Simulation summary

1. Au3Ge2P4 (space group C2/c): r2SCAN unit cell volume (Z = 4) 707.0 Å³, volume per atom 19.64 Å³
2. Hg3SSeTe (space group P3m1): PBEsol conventional cell volume (12 atoms) 353.1 Å³
3. 2H-CSi (space group P63mc): r2SCAN unit cell volume (Z = 2) 41.35 Å³
4. HfIr3Sc2 (space group Cmmm): r2SCAN volume of the unit cell 203.5 Å³, number of atoms in the cell 12
5. CaRhIrSn2 (space group P4/nmm): PBEsol cell volume V 211.2 Å³, number of atoms in the cell 10
6. GeSi2 (space group C2/c): PBE volume of the unit cell 516.4 Å³, number of atoms in the cell 24
7. ZrS (space group P63/mmc): PBEsol unit cell volume 68.35 Å³, number of atoms in the cell 4
8. NbO6Rb2Ta (space group Pmm2): PBE volume of the conventional unit cell 139.1 Å³, number of atoms in the cell 10, volume per atom 13.91 Å³
9. Au12La2Pd5 (space group R-3m): r2SCAN unit cell volume (hexagonal axes, 57 atoms) 1084 Å³
10. CsCl-type AlRh: r2SCAN volume of the conventional unit cell (2 atoms) 26.40 Å³, volume per atom 13.20 Å³
11. Nb4Ni (space group Fmmm): PBEsol unit-cell volume 321.3 Å³, number of atoms in the cell 20
12. HfGeZr2S8 (space group C222): PBE cell volume 587.0 Å³, number of formula units Z 2
13. Ge2Sb2Se5 (space group Cm): PET-MAD-S 1.6 (machine-learned potential) unit cell volume 485.6 Å³, number of formula units Z 2
14. Ag2CdGeCl6 (space group R3): PBEsol unit cell volume (hexagonal axes) 700.9 Å³, number of formula units Z 3, volume per atom 23.36 Å³
15. FeCoSi (space group Pnma): r2SCAN (remark: doubtful: it relaxed to a cell whose proportions differ from the given one's by over 8%) cell volume (12 atoms) 137.0 Å³
16. H3LuO3 (space group P63): r2SCAN+D4 cell volume V 132.4 Å³, number of formula units Z 2
17. AuNi2Sn4 (space group R-3m): r2SCAN volume of the unit cell (hexagonal axes) 413.5 Å³, number of formula units Z 3
18. BiInTe2 (space group R-3m): r2SCAN volume of the unit cell (hexagonal axes, Z = 3) 404.6 Å³
19. Bi2CoLa (space group P4/nmm): MACE-MPA-0 (machine-learned potential) unit cell volume (8 atoms) 210.7 Å³
20. H2S3SeY2 (space group Pm): vdW-DF3-opt1 unit-cell volume (Z = 1) 170.3 Å³
21. CsRb3Se2 (space group P-4m2): PBEsol volume of the conventional unit cell 261.0 Å³, number of atoms in the cell 6, volume per atom 43.50 Å³
22. H2NaRbS2 (space group I4/m): HSE06 unit-cell volume 522.2 Å³, number of atoms in the cell 24
23. N6Ta2Y3 (space group I4/mmm): r2SCAN unit cell volume 302.1 Å³, number of formula units Z 2
24. Cr3O8Tl (space group C2/m): r2SCAN+rVV10 unit cell volume (24 atoms) 350.4 Å³